Simulation summary

r2SCAN meta-GGA gives Ta3ZrCa4N8 [R-3m] an elastic constant (C11) of 425 GPa, an elastic constant (C12) of 96.8 GPa, an elastic constant (C13) of 99.7 GPa, an elastic constant (C33) of 393 GPa, an elastic constant (C44) of 144 GPa and an elastic constant (C14) of -16.6 GPa.
r2SCAN meta-GGA gives Fe2Y3B2N3 [I4/mmm] an elastic constant (C11) of 295 GPa, an elastic constant (C12) of 154 GPa, an elastic constant (C13) of 65.2 GPa, an elastic constant (C33) of 344 GPa, an elastic constant (C44) of 114 GPa and an elastic constant (C66) of 160 GPa.
r2SCAN meta-GGA predicts that Mo2Ag6O7ClF3 [P3m1] has an elastic constant (C11) of 83.4 GPa, an elastic constant (C12) of 61.3 GPa, an elastic constant (C13) of 61.5 GPa, an elastic constant (C33) of 99.1 GPa, an elastic constant (C44) of 5.4 GPa and an elastic constant (C14) of -2.4 GPa.
r²SCAN+rVV10 and r²SCAN predicts that ordered CdSe0.75S0.25 [Pmn21] has an elastic constant (C11) of 76.2 GPa, an elastic constant (C12) of 49.2 GPa, an elastic constant (C13) of 42.2 GPa, an elastic constant (C22) of 76.2 GPa, an elastic constant (C23) of 42.3 GPa and an elastic constant (C33) of 86.1 GPa.
r²SCAN and PBEsol+U predicts that wurtzite-stannite MnCu2GeS4 has an elastic constant (C44) of 25.6 GPa, an elastic constant (C55) of 24.8 GPa and an elastic constant (C66) of 26.7 GPa.
r²SCAN+rVV10 predicts that C5H12CuN2O4 [P-1] has an elastic constant (C45) of 2.5 GPa, an elastic constant (C46) of 0.5 GPa and an elastic constant (C56) of -0.7 GPa.
r²SCAN+rVV10 gives SnAu2F8 [P-1] an elastic constant (C45) of 3.3 GPa, an elastic constant (C46) of 3.5 GPa and an elastic constant (C56) of 9.7 GPa.
r²SCAN+U predicts that W2CaO6 [C2/m] has an elastic constant (C11) of 237 GPa, an elastic constant (C12) of 138 GPa, an elastic constant (C13) of 62.0 GPa, an elastic constant (C22) of 226 GPa, an elastic constant (C23) of 62.3 GPa and an elastic constant (C33) of 105 GPa.
r²SCAN+rVV10 gives MgP4O6Cl10 [P-1] an elastic constant (C44) of 5.0 GPa, an elastic constant (C55) of 3.3 GPa, an elastic constant (C66) of 4.8 GPa, an elastic constant (C14) of 0.5 GPa, an elastic constant (C15) of 1.3 GPa and an elastic constant (C16) of -4.1 GPa.
r²SCAN+rVV10 predicts that Ca(NH3)2(BH4)2 [Pbcn] has an elastic constant (C44) of 12.1 GPa, an elastic constant (C55) of 6.6 GPa and an elastic constant (C66) of 10.7 GPa.
r2SCAN meta-GGA predicts that Nd5As2O10Cl [C2/m] has an elastic constant (C44) of 17.9 GPa, an elastic constant (C55) of 44.3 GPa, an elastic constant (C66) of 51.2 GPa, an elastic constant (C15) of 12.1 GPa, an elastic constant (C25) of 2.0 GPa and an elastic constant (C35) of 13.2 GPa.
r2SCAN meta-GGA predicts that CaLa8Ir4 [C2/m] has an elastic constant (C46) of 2.4 GPa.
r2SCAN meta-GGA predicts that Mg8PdAu2 [C2/m] has an elastic constant (C11) of 87.4 GPa, an elastic constant (C12) of 35.2 GPa, an elastic constant (C13) of 40.3 GPa, an elastic constant (C22) of 119 GPa, an elastic constant (C23) of 51.9 GPa and an elastic constant (C33) of 101 GPa.
r2SCAN meta-GGA gives NiMg4La [Pmma] an elastic constant (C44) of 30.3 GPa, an elastic constant (C55) of 32.4 GPa and an elastic constant (C66) of 44.1 GPa.
r2SCAN meta-GGA predicts that GaNb2Ti [P4/mmm] (remark: elastically unstable) has an elastic constant (C11) of 157 GPa, an elastic constant (C12) of 217 GPa, an elastic constant (C13) of 95.3 GPa, an elastic constant (C33) of 258 GPa, an elastic constant (C44) of 68.0 GPa and an elastic constant (C66) of 116 GPa.
r2SCAN meta-GGA predicts that Ti6RhGa5 [Immm] has an elastic constant (C11) of 180 GPa, an elastic constant (C12) of 115 GPa, an elastic constant (C13) of 102 GPa, an elastic constant (C22) of 192 GPa, an elastic constant (C23) of 96.7 GPa and an elastic constant (C33) of 188 GPa.
r²SCAN+U gives Ca2AgCoF8 [Cmmm] an elastic constant (C11) of 144 GPa, an elastic constant (C12) of 4.7 GPa, an elastic constant (C13) of 62.5 GPa, an elastic constant (C22) of 148 GPa, an elastic constant (C23) of 35.7 GPa and an elastic constant (C33) of 133 GPa.
r2SCAN meta-GGA gives GaNb6Ge [Pm-3] an elastic constant (C11) of 270 GPa, an elastic constant (C12) of 133 GPa and an elastic constant (C44) of 48.1 GPa.
r2SCAN meta-GGA predicts that CaAl2SiO6 [Cc] has an elastic constant (C44) of 109 GPa, an elastic constant (C55) of 74.4 GPa, an elastic constant (C66) of 93.1 GPa, an elastic constant (C15) of 24.3 GPa, an elastic constant (C25) of 16.1 GPa and an elastic constant (C35) of -3.5 GPa.
r²SCAN+U gives WMnSr2O6 [C2/m] an elastic constant (C46) of 4.0 GPa.
r²SCAN+rVV10 gives Sn5SrTe6 [C2/m] an elastic constant (C11) of 78.9 GPa, an elastic constant (C12) of 19.7 GPa, an elastic constant (C13) of 34.4 GPa, an elastic constant (C22) of 78.6 GPa, an elastic constant (C23) of 35.0 GPa and an elastic constant (C33) of 63.9 GPa.
r²SCAN+rVV10 gives MnSr2As2 [Ibam] an elastic constant (C44) of 25.0 GPa, an elastic constant (C55) of 35.1 GPa and an elastic constant (C66) of 25.8 GPa.
r2SCAN meta-GGA predicts that HfGeO4 [I41/a] has an elastic constant (C11) of 443 GPa, an elastic constant (C12) of 183 GPa, an elastic constant (C13) of 144 GPa, an elastic constant (C33) of 341 GPa, an elastic constant (C44) of 84.1 GPa and an elastic constant (C66) of 114 GPa.
r2SCAN meta-GGA predicts that Sc3Y [P63/mmc] has an elastic constant (C11) of 96.8 GPa, an elastic constant (C12) of 38.9 GPa, an elastic constant (C13) of 21.6 GPa, an elastic constant (C33) of 106 GPa and an elastic constant (C44) of 31.9 GPa.